{"formula": "Mg₅BaAs₄", "sg": "P3̄m1, #164", "case": "Se_As, 2d (1/3, 2/3, z) with z = 0.85", "xc": "HSE06", "E(0/+) - E_VBM [eV]": 1.37, "E_CBM - E(0/+) [eV]": 0.02}
{"formula": "Ag₃K₂RbSb₂", "sg": "R3̄m, #166", "xc": "r²SCAN", "remark": "without LO-TO splitting", "maximum zone-center phonon frequency (no LO-TO splitting) [cm-1]": 200}
{"formula": "BaAuSeF", "sg": "Cmme", "case": "at 300 K", "xc": "r²SCAN", "frequency ω at which the normalized cumulative κL reaches 50% [cm-1]": 27, "frequency ω at which the normalized cumulative κL reaches 90% [cm-1]": 111}
{"formula": "Ba2CaUO6", "sg": "P21/c", "xc": "r²SCAN", "highest polar LO phonon frequency [cm-1]": 659}
{"formula": "UTm₆O₁₂", "sg": "R3̄, #148", "case": "self-localized hole", "xc": "r²SCAN", "self-trapping energy EST [eV]": 0.65, "energy level above the valence band maximum [eV]": 1.76, "strain energy of the distorted lattice [eV]": 1.11, "activation energy for hopping [eV]": 0.05}
{"formula": "MoLa₂O₅", "sg": "P4/m, #83", "xc": "r²SCAN+U", "bulk modulus B0 [GPa]": 130}
{"formula": "La₂C₂F", "sg": "C2/c, #15", "xc": "r²SCAN", "La 5d electron count per atom (filled states)": 1.7, "barycentre of the filled part of the La 5d band referenced to the Fermi energy [eV]": -2.84, "La 4f electron count per atom (filled states)": 0.2, "barycentre of the filled part of the La 4f band referenced to the Fermi energy [eV]": -2.56, "C 2p electron count per atom (filled states)": 2.8, "barycentre of the filled part of the C 2p band referenced to the Fermi energy [eV]": -3.67}
{"formula": "ZnRh₄La₂Sb₃", "sg": "P4̄m2, #115", "xc": "r²SCAN", "elastic stiffness C11 [GPa]": 179, "elastic stiffness C12 [GPa]": 66.9, "elastic stiffness C13 [GPa]": 115, "elastic stiffness C33 [GPa]": 173, "elastic stiffness C44 [GPa]": 43.3, "elastic stiffness C66 [GPa]": 14.7}
{"formula": "K2VBr2Cl4", "sg": "I4/m", "xc": "r²SCAN+U+rVV10", "volume per atom [A^3/atom]": 27}
{"formula": "Zn₅SrP₄", "sg": "P3̄m1, #164", "xc": "r²SCAN", "ρ [g cm⁻³]": 4.830, "average nearest-neighbor distance [angstrom]": 2.512, "unit cell dimension a [angstrom]": 3.979, "lattice parameter c [angstrom]": 13.50, "mean first-shell distance at the Zn site [angstrom]": 2.524}
{"formula": "WZ indium phosphide", "xc": "r²SCAN+rVV10 and r²SCAN", "frequency of the most intense IR-active phonon [cm-1]": 302, "intensity of the strongest IR band [km/mol]": 476, "sum of IR intensities [km/mol]": 752, "highest polar LO phonon frequency [cm-1]": 343, "experimental value": "InP (F-43m): zone-centre LO phonon = 43 meV (300 K)"}
{"formula": "K3Au3As2", "sg": "R-3m", "xc": "r²SCAN+rVV10", "E above hull [meV per atom]": 0.0, "energy of cohesion [eV per atom]": 3.08, "ρ [g cm⁻³]": 6.66, "formation energy per atom including spin-orbit coupling [eV per atom]": -0.534}
{"formula": "Al₂Au₂U", "sg": "Cmme, #67", "xc": "MS1", "remark": "not the ground state", "density of electronic states g(E) within roughly 0.4 eV on either side of the Fermi level [states/eV per atom]": 0.959, "electron spin polarization in an energy window around EF [%]": 47.66, "maximum site-projected spin moment [μB]": 2.442}
{"formula": "ZrGe₂O₆", "sg": "P3̄1m, #162", "xc": "rigid-ion Morse (force field)", "VRH shear modulus G [GPa]": 150.5, "isotropic Young's modulus in the Voigt–Reuss–Hill (VRH) scheme [GPa]": 379.8, "second-order elastic constant C11 [GPa]": 485.9, "second-order elastic constant C12 [GPa]": 173.4, "second-order elastic constant C13 [GPa]": 175.7, "second-order elastic constant C33 [GPa]": 385.2}
{"formula": "beta-platinum dioxide", "xc": "r²SCAN", "avg. on-site spring constant k of Pt [N/m]": 648, "avg. on-site spring constant k of O [N/m]": 297}
{"formula": "Ca2ScSbO6", "sg": "P21/c", "xc": "GW (G0W0@r²SCAN)", "theoretical band gap [eV]": 6.7}
{"formula": "Sr3CaLi2", "sg": "P4/mmm", "xc": "LDA", "density of electronic states g(E) within roughly 0.2 eV on either side of the Fermi level [states/eV per atom]": 1.071}
{"formula": "Sn₂CoTb", "sg": "P1̄, #2", "xc": "r²SCAN", "Tb 5d partial density of states at the Fermi level per eV per Tb atom": 0.29, "Co 3d partial density of states at the Fermi level per eV per Co atom": 0.43, "Sn 5s partial density of states at the Fermi level per eV per Sn atom": 0.016, "Sn 5p partial density of states at the Fermi level per eV per Sn atom": 0.16}
{"formula": "wolframite-type magnesium tungstate", "sg": "P2/c, #13", "xc": "r²SCAN with the gap of HSE06, with independent particles", "film k at 365 nm": 0.00, "refractive index n of the film at 365 nm": 2.24}
{"formula": "GaInSe₃", "sg": "Cmc2₁, #36", "case": "two-dimensional structure, number of layers: 2", "xc": "r²SCAN+rVV10", "E_vac − E_CBM [eV]": 4.8}
{"formula": "TaLi₇O₆", "sg": "R3, #146", "case": "Mg_Li, site at 0 0 0, multiplicity 3, Wyckoff letter a", "xc": "r²SCAN with HSE06 band edges", "remark": "further charges may be stable", "ZPL energy for hole capture by the 0 charge state [eV]": 4.69, "reorganisation energy λ for hole capture by a centre of charge 0 [eV]": 1.15, "average phonon energy ⟨ħω⟩ for hole trapping at a defect of charge 0 [meV]": 85, "Huang–Rhys factor S (lower bound, hole capture, q = 0)": 13.5, "classical hole capture barrier (q = 0) [eV]": 2.73, "PL peak position for radiative hole capture by the 0 charge state [eV]": 3.54}
{"formula": "SrCa3O4", "sg": "C2/m", "case": "temperature: 300, grain: 20, mass of: Sr, mass: 54.9", "xc": "Boltzmann equation in r²SCAN+U, with Sr's mass set to 54.9", "mean LTC at room temperature and 20 nm grain size from BTE calculations in r2SCAN with a Hubbard U correction after changing one element's atomic mass [W/m-K]": 4.81}
{"formula": "Ca3Zn2P4", "sg": "C2/m", "xc": "B3LYP", "theoretical direct band gap [eV]": 0.271}
{"formula": "Pt₂Co₃Fe₅", "sg": "P4/mmm, #123", "xc": "PBEsol", "ΔEf [eV per atom]": -0.1}
{"formula": "WTiRb₂N₄", "sg": "I4̄, #82", "case": "(001) biaxial strain, ε = +2%", "xc": "PBEsol", "volume per atom [A^3/atom]": 19}
{"formula": "TaYCa₂O₆", "sg": "I4/m, #87", "xc": "r²SCAN", "theoretical band gap [eV]": 4.4}
{"formula": "AgSc₃N", "sg": "I4/mcm, #140", "xc": "r²SCAN", "worst-axis ρ0λ [×10⁻¹⁶ Ω m²]": 21.9}
{"formula": "BaCu3NbO5", "sg": "P1", "xc": "r²SCAN", "ρ [g cm⁻³]": 5.88, "formation energy with respect to competing phases [meV per atom]": 33, "energy of cohesion [eV per atom]": 5.39}
{"formula": "Ti5Nb3C2N6", "sg": "Pm", "case": "neutral C vacancy (next to 4 Nb and 2 Ti), 32-atom cell, from the pure elements", "xc": "SevenNet-l3i5 (machine-learned potential)", "E_form [eV]": 0.8}
{"formula": "HfZrO4", "sg": "Pc", "case": "Sr on Hf's site next to interstitial H, an ordered alloy", "xc": "HSE06", "binding energy for Sr_Hf′′ + Hᵢ• -> (Sr_Hf-Hᵢ)′ (energy released on pairing) [eV]": 0.48, "binding energy for Sr_Hf′′ + Hᵢ′ -> (Sr_Hf-Hᵢ)′′′ (energy released on pairing) [eV]": 0.39}
{"formula": "Tl₃NaBr₄", "sg": "Cmmm, #65", "case": "uniaxial strain ∥ [010]: +3%", "xc": "r²SCAN0+SOC", "remark": "doubtful: the k-points may have missed a band edge, or a crossing of bands", "theoretical band gap [eV]": 3.4}
{"formula": "C₂₄H₃₀S₂Se₄", "sg": "P1̄, #2", "xc": "r²SCAN+rVV10", "electron effective mass me* at 11° from c [m_0]": 19, "electron effective mass at 14° from the normal to the bc plane [m_0]": 37}